PET-OMAD-S (machine-learned potential) run on CSi₂ (C2/m, No. 12) finished: cell volume V = 157.3 Å³, number of atoms in the cell = 12, volume per atom = 13.11 Å³
HSEsol run on BaIn2Te4 (Cccm) finished: volume of the conventional unit cell = 1032 Å³, number of atoms in the cell = 28